Calculated properties

With r2SCAN, we obtain for Zn2Pd7Ca3 (R-3m) a shear modulus μ of 40.1 GPa, a modulus of elasticity in tension of 107 GPa, a Poisson's ratio of 0.33, a density ρ of 7.57 g/cm3, a bulk modulus under hydrostatic loading of 106 GPa and a universal anisotropic index of 0.51.

With r2SCAN, we obtain for GaMn3Hf2 (R-3m) a shear modulus μ of 85.7 GPa, a modulus of elasticity in tension of 200 GPa, a Poisson's ratio of 0.17, a density ρ of 10.1 g/cm3, a bulk modulus under hydrostatic loading of 100 GPa and a universal anisotropic index of 0.06.

With r2SCAN, we obtain for Sc4HfCo5 (P4/mmm) a shear modulus μ of 69.9 GPa, a modulus of elasticity in tension of 173 GPa, a Poisson's ratio of 0.24, a density ρ of 6.97 g/cm3, a bulk modulus under hydrostatic loading of 111 GPa and a universal anisotropic index of 0.03.

With r2SCAN, we obtain for In5ZnLa6 (Cmmm) a shear modulus μ of 23.1 GPa, a modulus of elasticity in tension of 60.2 GPa, a Poisson's ratio of 0.30, a density ρ of 6.70 g/cm3, a bulk modulus under hydrostatic loading of 50.2 GPa and a universal anisotropic index of 2.8.

With r2SCAN, we obtain for Ni2RhIr2 (Cmcm) a shear modulus μ of 96 GPa and a modulus of elasticity in tension of 257 GPa.

Calculations on Mg2CuLaS4 (Cmcm) with r2SCAN yield a shear modulus μ of 37.0 GPa, a modulus of elasticity in tension of 96.2 GPa, a Poisson's ratio of 0.30, a density ρ of 4.08 g/cm3, a bulk modulus under hydrostatic loading of 79.4 GPa and a universal anisotropic index of 0.32.

Calculations on NiIn4 (Im-3m) with r2SCAN yield a shear modulus μ of 27.2 GPa, a modulus of elasticity in tension of 72.0 GPa, a Poisson's ratio of 0.32, a density ρ of 7.53 g/cm3, a bulk modulus under hydrostatic loading of 67.0 GPa and a universal anisotropic index of 0.59.

Calculations on Sr3Zn2Sn4 (C2/m) with r2SCAN yield a shear modulus μ of 28.4 GPa, a modulus of elasticity in tension of 69.2 GPa, a Poisson's ratio of 0.22, a density ρ of 5.40 g/cm3, a bulk modulus under hydrostatic loading of 39.0 GPa and a universal anisotropic index of 0.45.

Calculations on AuYTe2 (Amm2) with r²SCAN+rVV10 yield a shear modulus μ of 31.8 GPa, a modulus of elasticity in tension of 81.7 GPa, a Poisson's ratio of 0.28, a density ρ of 8.33 g/cm3, a bulk modulus under hydrostatic loading of 57.2 GPa and a universal anisotropic index of 1.1.

Calculations on SrPtZnAl2 (I4mm) with r2SCAN yield a shear modulus μ of 34.5 GPa, a modulus of elasticity in tension of 89.7 GPa, a Poisson's ratio of 0.30, a density ρ of 6.59 g/cm3, a bulk modulus under hydrostatic loading of 75.0 GPa and a universal anisotropic index of 0.35.

With r2SCAN, we obtain for Al2AuSc2 (P4/mbm) a shear modulus μ of 44.1 GPa, a modulus of elasticity in tension of 115 GPa, a Poisson's ratio of 0.30, a density ρ of 5.91 g/cm3, a bulk modulus under hydrostatic loading of 95.3 GPa and a universal anisotropic index of 3.2.

Calculations on MoRh5 (P-62m) with r2SCAN yield a shear modulus μ of 128 GPa, a modulus of elasticity in tension of 335 GPa, a Poisson's ratio of 0.31, a density ρ of 12.1 g/cm3, a bulk modulus under hydrostatic loading of 291 GPa and a universal anisotropic index of 0.24.

Calculations on ilmenite TiCoO3 with r²SCAN+U yield a shear modulus μ of 76.8 GPa, a modulus of elasticity in tension of 204 GPa, a Poisson's ratio of 0.32, a density ρ of 4.97 g/cm3, a bulk modulus under hydrostatic loading of 191 GPa and a universal anisotropic index of 0.29. In the lab, it shows a density of 4.986 g/cm³ (X-ray).

With r2SCAN, we obtain for Mn3Ta2Si (P63/mmc) a shear modulus μ of 133 GPa and a modulus of elasticity in tension of 327 GPa.

Calculations on TiFeO4 (I-4m2) with r²SCAN+U yield a shear modulus μ of 63.3 GPa, a modulus of elasticity in tension of 169 GPa, a Poisson's ratio of 0.33, a density ρ of 4.14 g/cm3, a bulk modulus under hydrostatic loading of 162 GPa and a universal anisotropic index of 0.78.

Calculations on Ga3ZnCa (I-4m2) with r2SCAN yield a shear modulus μ of 45.1 GPa, a modulus of elasticity in tension of 110 GPa, a Poisson's ratio of 0.22, a density ρ of 5.49 g/cm3, a bulk modulus under hydrostatic loading of 65.1 GPa and a universal anisotropic index of 0.12.

Calculations on Ce(SO4)(OH) (P21/c) with r²SCAN+U yield a shear modulus μ of 32.9 GPa, a modulus of elasticity in tension of 87.1 GPa, a Poisson's ratio of 0.32, a density ρ of 4.44 g/cm3, a bulk modulus under hydrostatic loading of 82.2 GPa and a universal anisotropic index of 1.5.

With r2SCAN, we obtain for cubic Ca2Ge a shear modulus μ of 27.0 GPa, a modulus of elasticity in tension of 65.5 GPa, a Poisson's ratio of 0.21, a density ρ of 2.75 g/cm3, a bulk modulus under hydrostatic loading of 38.2 GPa and a universal anisotropic index of 0.35.

With r2SCAN, we obtain for BaGeSi (Pmmm) a shear modulus μ of 21.7 GPa, a modulus of elasticity in tension of 54.6 GPa, a Poisson's ratio of 0.26, a density ρ of 4.68 g/cm3, a bulk modulus under hydrostatic loading of 33.4 GPa and a universal anisotropic index of 1.5.

Calculations on PdMgCa (Pnma) with r²SCAN+rVV10 yield a shear modulus μ of 25 GPa and a modulus of elasticity in tension of 64 GPa.

Calculations on double perovskite NbAlSr2O6 with r2SCAN yield a shear modulus μ of 117 GPa and a modulus of elasticity in tension of 290 GPa.

With r2SCAN, we obtain for Co3RuIr4 (P4/mmm) a shear modulus μ of 169 GPa, a modulus of elasticity in tension of 422 GPa, a Poisson's ratio of 0.25, a density ρ of 16.8 g/cm3, a bulk modulus under hydrostatic loading of 285 GPa and a universal anisotropic index of 0.66.

Calculations on α-ZrNI (Pmmn) with r²SCAN+rVV10 yield a shear modulus μ of 28 GPa and a modulus of elasticity in tension of 69 GPa.

With r2SCAN, we obtain for GaZr6Te2 (P-62m) a shear modulus μ of 48.2 GPa, a modulus of elasticity in tension of 127 GPa, a Poisson's ratio of 0.32, a density ρ of 7.35 g/cm3, a bulk modulus under hydrostatic loading of 117 GPa and a universal anisotropic index of 0.28.